First-principles data

Cm ScAl3N4(010) on P63mc MoN(11-20) by r2SCAN+rVV10 (remark: this method missed its lab check) → static ε_zz of the film (z along the normal) 9.17
HfO2(111) (Fm-3m) on monolayer WS2 by r2SCAN+rVV10 (remark: it rests on a soft mode; this method missed its lab check) → static ε_zz of the film (z along the normal) 34.1